| Formula | Space group | Method | Result |
|---|---|---|---|
| Th2N2Te | I4/mmm | r2SCAN meta-GGA | nearest-neighbour Th–N distance 2.35 Å; nearest-neighbour Th–Te distance 3.61 Å |
| silver scandium hafnium sulfide Ag3Sc3HfS8 | C2/m | r2SCAN meta-GGA | nearest-neighbour Ag–S distance 2.49 Å; nearest-neighbour Hf–S distance 2.55 Å; nearest-neighbour Sc–S distance 2.58 Å |
| VCrFe intermetallic | P4/nmm | r2SCAN meta-GGA | nearest-neighbour V–Fe distance 2.50 Å; d_NN(Cr–Cr) 2.54 Å |
| LaAg6Al2 intermetallic | P4/mmm | r2SCAN meta-GGA | d_NN(Al–Al) 2.58 Å; nearest-neighbour Ag–Al distance 2.61 Å; d_NN(Ag–Ag) 2.85 Å; nearest-neighbour La–Al distance 3.44 Å |
| CaIr2Si2 | P4/nmm | r2SCAN meta-GGA | nearest-neighbour Ir–Si distance 2.41 Å; nearest-neighbour Ca–Ir distance 3.14 Å |
| vanadium tungsten selenide V2WSe6 | C2/m | r2SCAN+rVV10 | nearest-neighbour V–Se distance 2.44 Å; nearest-neighbour W–Se distance 2.54 Å |
| Pb2VO9As2 | P21/c | r2SCAN+U | nearest-neighbour V–O distance 1.65 Å; nearest-neighbour As–O distance 1.66 Å; nearest-neighbour Pb–O distance 2.46 Å |
| GaCu2LaCa2O7 | P1 | r2SCAN meta-GGA | nearest-neighbour Ga–O distance 1.79 Å; nearest-neighbour Cu–O distance 1.92 Å; nearest-neighbour Ca–O distance 2.29 Å; nearest-neighbour La–O distance 2.41 Å |
| thallium promethium dysprosium sulfide Tl3PmDy2S6 | C2/m | r2SCAN+rVV10 | nearest-neighbour Dy–S distance 2.74 Å; nearest-neighbour Pm–S distance 2.81 Å; nearest-neighbour Tl–S distance 3.18 Å |
| SmCrS3 | Pnma | r2SCAN meta-GGA | nearest-neighbour Cr–S distance 2.37 Å; nearest-neighbour Sm–S distance 2.91 Å |
| Zr4MnPd3 intermetallic | P4/mmm | r2SCAN meta-GGA | nearest-neighbour Zr–Mn distance 2.89 Å; nearest-neighbour Zr–Pd distance 2.89 Å |
| strontium calcium telluride SrCa2Te3 | P-3m1 | r2SCAN+rVV10 | nearest-neighbour Ca–Te distance 3.19 Å; nearest-neighbour Sr–Te distance 3.30 Å |